First-principles data

crystal, space group, method, remark, total spin moment per formula unit [μB]
BiAsSe3, R-3, vdW-DF-cx, -, 0.00
ZrAuGa2, "P4/mmm, #123", DFT-r2SCAN, -, 0.00
SmMnGe, "P4/nmm, #129", DFT-PBEsol, another spin order may be lower, 8.19
ZrTa2N2, P63/mmc, DFT-PBEsol, -, 0.00
hexagonal Ti5Si3, -, DFT-r2SCAN, -, 0.00
MnPb4, Im-3m, PBEsol+SOC, another spin order may be lower, 3.69
CdSn5Sb2, "I-42m, #121", r2SCAN+rVV10, -, 0.00
cubic Laves phase LaCo2, -, DFT-r2SCAN, another spin order may be lower, 1.57
Sr2Ca(SO4)F4, "Pmma, #51", DFT-HSE06, -, 0.00
InSbS2, "R-3m, #166", r2SCAN+rVV10, -, 0.00
InSn4Sb, R-3m, DFT-r2SCAN, -, 0.00
Cd2SbVO6, Cmc21, DFT-r2SCAN, -, 0.00